DFT results

## ScFeZn11 (C2/m)
r2SCAN results
normalized volume derivative of the magnetic moment, (V/M)(dM/dV): 0.75
hydrostatic bulk modulus: 98.6 GPa

## ZrScSi (#189)
r2SCAN results
normalized volume derivative of the magnetic moment, (V/M)(dM/dV): 2.00
hydrostatic bulk modulus: 109 GPa